| Formula | Space group | Theory | Result |
|---|---|---|---|
| ZnTe | P6422 | PBEsol | unit cell volume (6 atoms) 150.9 Å³; volume per atom 25.15 Å³ |
| MnCo5Ga2 | I4/mmm | r²SCAN | volume of the unit cell 185.8 Å³; number of formula units Z 2; volume per atom 11.61 Å³ |
| MgZnTe2 | Cm | r²SCAN | conventional cell volume 747.0 Å³; number of formula units Z 6 |
| LaPdAu4 | P-6m2 | r²SCAN | cell volume 122.8 Å³; number of formula units Z 1 |
| CsCl-type ZrCo | - | vdW-DF2 | unit cell volume (2 atoms) 34.62 Å³; volume per atom 17.31 Å³ |
| KNaSn2O3 | R32 | r²SCAN | volume of the conventional unit cell (hexagonal axes) 405.3 Å³; number of atoms in the cell 21; volume per atom 19.30 Å³ |
| Cs2TiS3 | Cmcm | r²SCAN | volume of the unit cell (Z = 4) 756.0 Å³; volume per atom 31.50 Å³ |
| Zn4SeTe3 | I-42m | HISS+SOC | unit cell volume 431.5 Å³; number of formula units Z 2 |
| Pt6Ga8Si | R-3 | r²SCAN | conventional cell volume (hexagonal axes, 45 atoms) 731.0 Å³ |
| InAlPSb | Pmm2 | r²SCAN | cell volume V (4 atoms) 109.0 Å³ |
| ZnZr3O | Pm-3m | PBEsol | unit-cell volume 83.96 Å³; number of formula units Z 1; volume per atom 16.79 Å³ |
| RbVF3 | P63cm | r²SCAN+U | unit cell volume (Z = 6) 505.8 Å³ |
| K2HfWF12 | Cmmm | PET-MAD-S 1.6 (machine-learned potential) | cell volume V (32 atoms) 558.9 Å³ |
| Tm2GeI2 | R-3m | r²SCAN+rVV10 | unit cell volume (hexagonal axes, 15 atoms) 466.2 Å³ |
| PdGe2Te4 | R-3m | r²SCAN | unit cell volume (hexagonal axes) 578.3 Å³; number of atoms in the cell 21 |
| Al3GaSb2As2 | Cmm2 | PBEsol | volume of the unit cell 414.4 Å³; number of formula units Z 2 |